Computed values

Al₆MoZr (P4/mmm) by r2SCAN → unit cell volume 128.2 Å³, number of atoms in the cell 8, volume per atom 16.02 Å³
AgBr₇Cs₂ (I4/mmm) by LAK → volume of the unit cell (Z = 2) 751.5 Å³, volume per atom 37.57 Å³
I₂SbSe₁₆Ta₃ (F222) by PBEsol → cell volume V (Z = 4) 2397 Å³
KS₄Se₄ (I4̄) by LDA → unit cell volume 509.5 Å³, number of atoms in the cell 18
As₃KMg₄ (P4/mmm) by PBEsol → cell volume V 199.6 Å³, number of formula units Z 1
Cd₃MgSe₇Zn₃ (R3m) by PBEsol → cell volume (hexagonal axes, 42 atoms) 1065 Å³, volume per atom 25.36 Å³
RbHSe (rubidium hydrogen selenide) (P1̄) by r2SCAN → cell volume (Z = 2) 176.5 Å³, volume per atom 29.41 Å³
BaCdAsF (P4/nmm) by PBEsol → volume of the unit cell (8 atoms) 180.4 Å³, volume per atom 22.55 Å³
Pa2SnO6 (C2/c) by r2SCAN → volume of the unit cell (Z = 4) 540.4 Å³
CoSbTe (P2₁3) by r2SCAN → unit cell volume (Z = 4) 244.1 Å³, volume per atom 20.34 Å³
alpha-calcium pentafluoroaluminate by r2SCAN+rVV10 → cell volume 361.5 Å³, number of atoms in the cell 28, volume per atom 12.91 Å³
CdFe₃N₄ (Pc) by r2SCAN → conventional cell volume 170.2 Å³, number of atoms in the cell 16, volume per atom 10.64 Å³
AuBa₂N (R3̄m) by HSE06 → cell volume (hexagonal axes, 12 atoms) 342.6 Å³
Ba₂LaO₆Ru (P1̄) by PET-OMat-S (machine-learned potential) → volume of the unit cell (Z = 1) 160.5 Å³
VO₂ (vanadium dioxide) (Pbca) by r2SCAN+U → unit cell volume 246.2 Å³, number of formula units Z 8, volume per atom 10.26 Å³
Cd₄S₂SeTe (P4mm) by PBEsol → conventional cell volume (8 atoms) 180.2 Å³